[HSE06 hybrid DFT] rubidium aluminum molybdate (space group P3̄m1): total spin moment = 0.00 μB/formula unit
[r2SCAN meta-GGA] CrFeCo₁₄ (space group P4/mmm): total spin moment = 24.79 μB/formula unit
[r2SCAN meta-GGA] AlTiO₃ (space group R32): total spin moment = 1.0 μB/formula unit
[r2SCAN+rVV10] SrMgSn₂O₆ (space group R3): total spin moment = 0.00 μB/formula unit